Calculated properties

| compound | symmetry | theory | result |
|---|---|---|---|
| ZrNiAuSi$_{2}$ | I$\bar{4}$m2 | AM05 | volume of the conventional unit cell (Z = 2) 151.0 Å³ |
| SnPbSi | P$\bar{3}$m1 | SCAN+rVV10 | unit cell volume (Z = 2) 184.4 Å³; volume per atom 30.73 Å³ |
| Fe$_{4}$Pd$_{3}$Pt$_{2}$ | Imm2 | r2SCAN meta-GGA | conventional cell volume 252.3 Å³; number of atoms in the cell 18; volume per atom 14.02 Å³ |
| Mg$_{3}$ZnLa$_{4}$Sn$_{4}$ | C2/m | r2SCAN meta-GGA | conventional cell volume (24 atoms) 680.9 Å³ |
| CdZn5S5Se | P3m1 | HSE06 hybrid DFT | cell volume V (Z = 1) 256.6 Å³; volume per atom 21.38 Å³ |
| LaMnGa2Al | I-4m2 | r2SCAN meta-GGA | unit cell volume (10 atoms) 201.5 Å³; volume per atom 20.15 Å³ |
| GaAlNBi | P3m1 | r2SCAN meta-GGA | volume of the unit cell 80.61 Å³; number of formula units Z 1 |
| SrCaGe$_{2}$ | Amm2 | DFT (PBEsol) | unit-cell volume 208.3 Å³; number of formula units Z 2 |
| BiRhS | P2$_{1}$3 | HSE06 hybrid DFT | volume of the conventional unit cell (12 atoms) 231.5 Å³ |
| WMoSe$_{2}$Te$_{2}$ | P2$_{1}$/m | PBE+D3(BJ) | unit cell volume 273.9 Å³; number of atoms in the cell 12 |
| TaCoNi | Cmcm | SCAN+rVV10 | unit cell volume 149.7 Å³; number of formula units Z 4 |
| MgZnO$_{2}$ | P3m1 | MACE-MPA-0 (machine-learned potential) | cell volume (4 atoms) 49.04 Å³; volume per atom 12.26 Å³ |
| Ta2WMoC4 | P3m1 | PET-OMAD-S (machine-learned potential) | unit cell volume (8 atoms) 86.43 Å³; volume per atom 10.80 Å³ |
| Au$_{4}$AgSn | C2/m | r2SCAN meta-GGA | unit cell volume 220.7 Å³; number of atoms in the cell 12 |
| BaNb$_{2}$O$_{6}$ | C2/m | r2SCAN meta-GGA | volume of the conventional unit cell (18 atoms) 282.4 Å³ |
| Li4Ca2MgGe2N6 | C2/m | r2SCAN meta-GGA | unit cell volume (30 atoms) 337.5 Å³; volume per atom 11.25 Å³ |
| Hf$_{4}$Se$_{3}$S$_{5}$ | Cm | PET-OMAD-S+D3(BJ) (machine-learned potential) | volume of the conventional unit cell 509.2 Å³; number of formula units Z 2; volume per atom 21.22 Å³ |
| GaSeS | Pmna | r2SCAN meta-GGA | volume of the conventional unit cell (Z = 4) 292.3 Å³ |
| anti-CdI2-type Ta$_{2}$C | - | PET-OMat-S (machine-learned potential) | cell volume 41.81 Å³; number of formula units Z 1; volume per atom 13.94 Å³ |
| hcp Ni | P6$_{3}$/mmc | ADP (force field) | unit cell volume 21.90 Å³; number of atoms in the cell 2 |
| InBAsSb | P4/mmm | DFT-LDA | unit cell volume (4 atoms) 77.89 Å³ |
| Nb2V3Mo | R-3m | PET-OMAD-S (machine-learned potential) | unit cell volume (hexagonal axes, 18 atoms) 273.0 Å³ |
| inverse spinel Co$_{2}$TiO$_{4}$ | Imma | r²SCAN+U+rVV10 | volume of the unit cell 301.0 Å³; number of formula units Z 4 |
| ZnAl | Pm$\bar{3}$m | DFT (PBEsol) | volume of the unit cell (Z = 1) 31.18 Å³ |